{"formula": "trigonal CaPtTeO6", "sg": "P312", "xc": "r2SCAN+rVV10", "volume of the unit cell (Z = 1) [Å³]": 116.0}
{"formula": "HfNb2AlC2", "sg": "P63/mmc", "xc": "r2SCAN", "unit cell volume [Å³]": 166.7, "number of atoms in the cell": 12}
{"formula": "ZnAlSbSe", "sg": "Pmn21", "xc": "HSE06", "unit cell volume (8 atoms) [Å³]": 210.3}
{"formula": "trigonal InB3N3Sb", "sg": "P3m1", "xc": "r2SCAN+rVV10", "unit cell volume [Å³]": 83.92, "number of formula units Z": 1}
{"formula": "orthorhombic Mn2Fe3Ge3", "sg": "Cmcm", "xc": "r2SCAN", "unit cell volume (32 atoms) [Å³]": 426.6, "volume per atom [Å³]": 13.33}
{"formula": "cubic CsIn3F6", "sg": "Fm-3m", "xc": "r2SCAN+rVV10", "cell volume (Z = 4) [Å³]": 731.2}
{"formula": "trigonal InGaPAs", "sg": "P3m1", "xc": "HSE06", "unit cell volume [Å³]": 96.91, "number of formula units Z": 1}
{"formula": "rock-salt EuTe", "xc": "BLYP", "cell volume (Z = 4) [Å³]": 301.9}
{"formula": "Tc", "sg": "Fm-3m", "xc": "PET-OMat-S (machine-learned potential)", "unit-cell volume (4 atoms) [Å³]": 57.90}
{"formula": "wolframite-type InVO4", "sg": "P2/c", "xc": "LDA", "unit-cell volume [Å³]": 129.0, "number of formula units Z": 2}
{"formula": "monoclinic YMnF7", "sg": "P2_1/c", "xc": "r2SCAN+U", "cell volume (36 atoms) [Å³]": 469.1, "volume per atom [Å³]": 13.03}
{"formula": "monoclinic In2AlGaSSe3", "sg": "Cm", "xc": "r2SCAN+D3(BJ)", "cell volume V (16 atoms) [Å³]": 418.2}
{"formula": "trigonal B6PBi3Sb2", "sg": "P3m1", "xc": "PET-OMat-S (machine-learned potential)", "unit-cell volume [Å³]": 222.7, "number of formula units Z": 1}
{"formula": "trigonal SnSiGe2", "sg": "P3m1", "xc": "PBE", "unit cell volume [Å³]": 102.9, "number of formula units Z": 1, "volume per atom [Å³]": 25.72}
{"formula": "Al4SiC4", "sg": "P63mc", "xc": "SevenNet-l3i5 (machine-learned potential)", "cell volume (18 atoms) [Å³]": 206.1, "volume per atom [Å³]": 11.45}
{"formula": "Cs2AgYI6", "sg": "Fm-3m", "xc": "PBEsol", "unit cell volume (40 atoms) [Å³]": 1676, "volume per atom [Å³]": 41.91}
{"formula": "trigonal CsRbCd2P2", "sg": "P-3m1", "xc": "TM", "unit cell volume [Å³]": 182.6, "number of formula units Z": 1}
{"formula": "ZnAl2S4", "sg": "R-3m", "xc": "r2SCAN+rVV10", "volume of the conventional unit cell (hexagonal axes) [Å³]": 420.2, "number of atoms in the cell": 21}
{"formula": "Co3Ga", "sg": "Fm-3m", "xc": "PET-OMat-S (machine-learned potential)", "unit-cell volume (Z = 4) [Å³]": 184.7}
{"formula": "tetragonal NaPbInF6", "sg": "P4_2nm", "xc": "r2SCAN", "conventional cell volume [Å³]": 294.5, "number of formula units Z": 2}
{"formula": "Li2Ta5NbO16", "sg": "Pc", "xc": "r2SCAN+rVV10", "unit cell volume [Å³]": 542.0, "number of atoms in the cell": 48}
{"formula": "LiAg2Sb", "sg": "Fm-3m", "xc": "r2SCAN", "cell volume [Å³]": 305.1, "number of atoms in the cell": 16, "volume per atom [Å³]": 19.07}
{"formula": "Pb2TiSnO6", "sg": "P4/mmm", "xc": "PBEsol", "volume of the conventional unit cell (Z = 1) [Å³]": 127.9, "volume per atom [Å³]": 12.79}
{"formula": "Ti4MnCo5", "sg": "P4/mmm", "xc": "PBEsol", "volume of the conventional unit cell (10 atoms) [Å³]": 124.3}